Computed values

crystal & space group & functional & result \\
\hline
Ga$_2$FeLa$_6$ & No. 189 & r2SCAN with spin–orbit coupling & magnetocrystalline anisotropy K -0.033 MJ/m³; magnetocrystalline anisotropy energy -0.054 meV per magnetic atom \\
KMnCl3 & P4/mbm & r2SCAN with spin–orbit coupling & magnetocrystalline anisotropy K 0.0077 MJ/m³; magnetocrystalline anisotropy energy 0.0060 meV per magnetic atom \\
Au$_2$PdCr & No. 225 & r2SCAN with spin–orbit coupling & magnetocrystalline anisotropy K 3.33 MJ/m³; magnetocrystalline anisotropy energy 1.4 meV per magnetic atom \\
Ni3Cu & R-3m & r2SCAN with spin–orbit coupling & magnetocrystalline anisotropy K -0.67 MJ/m³; magnetocrystalline anisotropy energy -0.060 meV per magnetic atom; spin magnetisation 0.58 T \\
Pt$_{12}$Co$_3$Mn & No. 123 & r2SCAN with spin–orbit coupling & magnetocrystalline anisotropy K -0.47 MJ/m³; magnetocrystalline anisotropy energy -0.17 meV per magnetic atom; spin magnetisation 0.70 T \\
RhFeTi$_2$Sb$_2$ & No. 160 & r2SCAN with spin–orbit coupling & magnetocrystalline anisotropy K -0.23 MJ/m³; magnetocrystalline anisotropy energy -0.16 meV per magnetic atom \\
PdMnTi$_2$Sb$_2$ & No. 160 & r2SCAN with spin–orbit coupling & magnetocrystalline anisotropy K -0.047 MJ/m³; magnetocrystalline anisotropy energy -0.034 meV per magnetic atom \\
Mn$_2$TlCs$_3$Cl$_8$ & No. 164 & r2SCAN with spin–orbit coupling & magnetocrystalline anisotropy K -0.057 MJ/m³; magnetocrystalline anisotropy energy -0.085 meV per magnetic atom \\